| Compound | Space group | Functional | Remark | Result |
|---|---|---|---|---|
| MnSbS | P21/c | PBE | - | magnetic moment 0.00 μB/formula unit |
| RbNdTa2O6 | P21/c, #14 | r²SCAN | 4f moments left out | magnetic moment 0.00 μB per formula unit |
| LiOsCl6 | R-3, #148 | WC | another spin order may be lower | net moment per formula unit 2.90 μB |
| Al2S3 | P-3m1 | vdW-DF3-opt2 | - | net magnetic moment 0.00 μB per formula unit |
| TiAu2 | Immm, #71 | r²SCAN | - | total spin moment 0.00 μB/formula unit |
| Sc8NiCu2 | C2/m, #12 | r²SCAN | the magnetic order is undecided | net magnetic moment 1.78 μB per formula unit |
| HClO (hypochlorous acid) | Cc, #9 | r2SCAN+D4 | - | total spin moment 0.00 μB/formula unit |
| V16Se15S | Fmm2, #42 | r²SCAN | - | net moment per formula unit 0.00 μB |